* Hf1 Mg4 N4 (space group Pnnm, No. 58): r²SCAN+rVV10 cell volume V (18 atoms) 220.1 Å³
* Gd1 In3 (space group Pm-3m, No. 221): BEEF-vdW unit-cell volume 104.9 Å³, number of atoms in the cell 4, volume per atom 26.22 Å³
* 4H-Ge: LDA cell volume V (8 atoms) 174.5 Å³
* As1 Ni5 Se2 (space group I4/mmm, No. 139): r²SCAN cell volume (16 atoms) 239.2 Å³
* Fe3CoSi8 (space group C2/m): r²SCAN unit-cell volume (Z = 4) 593.3 Å³
* WVS2Se2 (space group P-6m2): r²SCAN+D3(BJ) conventional cell volume (6 atoms) 114.2 Å³, volume per atom 19.04 Å³
* Cu2 Nb1 Rh2 W1 (space group Imm2, No. 44): r²SCAN unit cell volume 168.7 Å³, number of formula units Z 2, volume per atom 14.06 Å³
* Sr3Ti2TaO9 (space group P-3c1): r²SCAN unit cell volume (30 atoms) 370.5 Å³